Crystal	Symmetry	Method	Result	observed
Cl8 Rb2 Th1	C2/m	r2SCAN+rVV10	formation energy relative to the convex hull 73 meV atom⁻¹; cohesive energy per atom 3.72 eV per atom; ρ_calc 3.10 g/cm³; SOC-corrected formation energy -2.040 eV per atom	-
ordered SnI0.5Br1.5	C2/m	r2SCAN+rVV10	formation energy relative to the convex hull 34 meV atom⁻¹; cohesive energy per atom 2.87 eV per atom; ρ_calc 4.81 g/cm³; SOC-corrected formation energy -0.712 eV per atom	-
O3 P1 Rb1	Pnma	r²SCAN	formation energy relative to the convex hull 12 meV atom⁻¹; cohesive energy per atom 4.97 eV per atom; ρ_calc 3.09 g/cm³	-
Br5 Cd1 Ge1 Tl1	C2/c	r2SCAN+rVV10	formation energy relative to the convex hull 79 meV atom⁻¹; cohesive energy per atom 2.68 eV per atom; ρ_calc 4.97 g/cm³; SOC-corrected formation energy -0.757 eV per atom	-
F6 Mn1 Sn2	P-3m1	r2SCAN+U+rVV10	formation energy relative to the convex hull 75 meV atom⁻¹; ρ_calc 4.98 g/cm³; SOC-corrected formation energy -2.517 eV per atom	-
F3 O1 V1	Pna2_1	r2SCAN+rVV10	formation energy relative to the convex hull 39 meV atom⁻¹; cohesive energy per atom 4.94 eV per atom; ρ_calc 3.31 g/cm³	F3 O1 V1 (phase not stated): density 2.46 g/cm³ (292 K)
LiAlSi4O10	P2/c	r²SCAN	formation energy relative to the convex hull 4 meV atom⁻¹; cohesive energy per atom 6.29 eV per atom; ρ_calc 2.38 g/cm³	density 2.4 g/cm³ (petalite, from specific gravity)
RbTlS4	P1	r2SCAN+rVV10	formation energy relative to the convex hull 33 meV atom⁻¹; cohesive energy per atom 3.09 eV per atom; ρ_calc 4.07 g/cm³; SOC-corrected formation energy -0.490 eV per atom	-
F6 K3 Np1	P2_1/c	r²SCAN	formation energy relative to the convex hull 44 meV atom⁻¹; cohesive energy per atom 4.62 eV per atom; ρ_calc 3.97 g/cm³; SOC-corrected formation energy -3.373 eV per atom	-
CuC3N3H4Cl	P-1	r2SCAN+rVV10	formation energy relative to the convex hull 238 meV atom⁻¹; cohesive energy per atom 4.48 eV per atom; ρ_calc 2.33 g/cm³	-
Mn1 Po4 Si1 Tl2	I-42m	r2SCAN+rVV10	formation energy relative to the convex hull 33 meV atom⁻¹; cohesive energy per atom 3.02 eV per atom; ρ_calc 8.46 g/cm³; SOC-corrected formation energy -0.073 eV per atom	-
Be4 F1 H7	Pmn2_1	r²SCAN	formation energy relative to the convex hull 62 meV atom⁻¹; cohesive energy per atom 3.16 eV per atom; ρ_calc 0.97 g/cm³	-